First-principles data

| formula | space group | functional | remark | result |
|---|---|---|---|---|
| AsGeLaRu2 | I4mm, no. 107 | PET-OMat-S (machine-learned potential) | - | cell volume V 189.8 Å³; number of atoms in the cell 10 |
| Ba2BiNbO6 | I4/m, no. 87 | SevenNet-l3i5 (machine-learned potential) | - | cell volume V 326.4 Å³; number of atoms in the cell 20 |
| GeO4Si | Cmmm, no. 65 | RPBE | - | cell volume V 109.5 Å³; number of formula units Z 2 |
| Pr3Pd4Ge4 | Immm | r2SCAN | - | cell volume V 459.1 Å³; number of formula units Z 2 |
| HfO6RuSr2 | I4/m, no. 87 | PBE | - | cell volume V (20 atoms) 262.8 Å³ |
| SrCu2Ag3 | P6/mmm | r2SCAN | - | cell volume V (Z = 1) 115.9 Å³ |
| Al3B2N3As2 | R3m | PET-MAD-S 1.6 (machine-learned potential) | - | cell volume V (hexagonal axes) 376.9 Å³; number of atoms in the cell 30 |
| HfLa2N2O4Zr | C2, no. 5 | r2SCAN | - | cell volume V 280.9 Å³; number of atoms in the cell 20 |
| Au6Cu5 | Immm, no. 71 | MACE-MPA-0 (machine-learned potential) | - | cell volume V 350.0 Å³; number of atoms in the cell 22 |
| AsCuHg2Se4 | Cm, no. 8 | r2SCAN+rVV10 | - | cell volume V (16 atoms) 405.3 Å³; volume per atom 25.33 Å³ |
| Cl2IN3Ti3 | Pmmm, no. 47 | optB86b-vdW | - | cell volume V (9 atoms) 159.0 Å³; volume per atom 17.67 Å³ |
| Ge4N8SiSn | P1, no. 1 | PBE | - | cell volume V 166.8 Å³; number of formula units Z 1 |
| AgCu2Ru3 | P3m1, no. 156 | PBEsol | - | cell volume V (6 atoms) 80.52 Å³; volume per atom 13.42 Å³ |
| CrIrPt2 | P4mm | r2SCAN | - | cell volume V 57.60 Å³; number of formula units Z 1; volume per atom 14.40 Å³ |
| CuF6GaNa | C2/c, no. 15 | r2SCAN+U | - | cell volume V 448.2 Å³; number of formula units Z 4 |
| Al26O38(O2) | C2/m | r2SCAN | - | cell volume V 1295 Å³; number of atoms in the cell 132; volume per atom 9.810 Å³ |
| AcF6LiNi | P312, no. 149 | r2SCAN+U | - | cell volume V (9 atoms) 124.5 Å³ |
| C14H12BrF3O2 | P2_1, no. 4 | r2SCAN+rVV10 | - | cell volume V 664.3 Å³; number of formula units Z 2 |
| PbSb2Te4 | R-3m | r2SCAN+rVV10 | - | cell volume V (hexagonal axes) 697.4 Å³; number of atoms in the cell 21 |
| Ca2TiMoO6 | P4/mmm | PBE | - | cell volume V (10 atoms) 120.4 Å³ |
| I3Li6N | I4/m, no. 87 | r2SCAN | - | cell volume V (Z = 2) 431.5 Å³ |
| C6H10Cl4N4Sn | P-1, no. 2 | rVV10 | doubtful: it relaxed to a cell whose proportions differ from the given one's by over 8% | cell volume V 336.8 Å³; number of atoms in the cell 25 |
| GaSe2Y | R-3m, no. 166 | r2SCAN | - | cell volume V (hexagonal axes, 12 atoms) 318.4 Å³; volume per atom 26.54 Å³ |
| BaNiP4Pd | I-4m2, no. 119 | r2SCAN+rVV10 | - | cell volume V (Z = 2) 259.2 Å³; volume per atom 18.51 Å³ |